r²SCAN gives Hf3Zn3N (space group Fd-3m) (face: (1 1 1)) a surface energy of the lowest termination of (111) of 1.74 J/m².